{"formula": "D022 WNi3", "xc": "WC", "cell volume V [Å³]": 92.03, "number of formula units Z": 2}
{"formula": "In4Hf2WO12", "sg": "P1, no. 1", "xc": "PBEsol", "cell volume [Å³]": 230.4, "number of atoms in the cell": 19, "volume per atom [Å³]": 12.12}
{"formula": "ZrTi2WC4", "sg": "C2/m, no. 12", "xc": "HISS", "unit cell volume [Å³]": 168.9, "number of atoms in the cell": 16}
{"formula": "MgSn2O3", "sg": "P4mm, no. 99", "xc": "rev-vdW-DF2", "unit cell volume (Z = 2) [Å³]": 215.5}
{"formula": "senarmontite (antimony sesquioxide)", "xc": "r²SCAN+D4", "unit cell volume [Å³]": 1385, "number of atoms in the cell": 80}
{"formula": "TiNi6Zn5", "sg": "P2/m", "xc": "r2SCAN", "cell volume V (Z = 1) [Å³]": 141.7}
{"formula": "elpasolite K2LiAlH6", "xc": "LDA", "volume of the conventional unit cell (40 atoms) [Å³]": 434.3, "volume per atom [Å³]": 10.86}
{"formula": "Zr2TaSb", "sg": "P4/mmm, no. 123", "xc": "r2SCAN", "unit-cell volume (4 atoms) [Å³]": 84.25}
{"formula": "Au2TeO3", "sg": "Pma2", "xc": "rev-vdW-DF2", "unit cell volume (Z = 2) [Å³]": 204.3}
{"formula": "NaCd4As3", "sg": "R-3m, no. 166", "xc": "r2SCAN", "unit-cell volume (hexagonal axes) [Å³]": 590.4, "number of formula units Z": 3}
{"formula": "Fe3Te", "sg": "Immm, no. 71", "xc": "r²SCAN+rVV10", "volume of the unit cell [Å³]": 272.6, "number of formula units Z": 4}
{"formula": "BiAsTe3", "sg": "P21/m, no. 11", "xc": "r2SCAN", "conventional cell volume [Å³]": 339.7, "number of formula units Z": 2, "volume per atom [Å³]": 33.97}
{"formula": "AgFe2Mo3O12", "sg": "P-1, no. 2", "xc": "r²SCAN+U", "unit cell volume [Å³]": 513.7, "number of formula units Z": 2}
{"formula": "ordered Na0.5Li1.5CO3", "sg": "C2/m, no. 12", "xc": "PBE", "remark": "doubtful", "conventional cell volume [Å³]": 276.9, "number of atoms in the cell": 24}
{"formula": "SnSi4", "sg": "I41/amd, no. 141", "xc": "LDA", "volume of the unit cell [Å³]": 444.5, "number of formula units Z": 4}
{"formula": "Si2As2O", "sg": "Cmc21, no. 36", "xc": "PET-MAD-S 1.6 (machine-learned potential)", "volume of the unit cell [Å³]": 407.1, "number of formula units Z": 4, "volume per atom [Å³]": 20.36}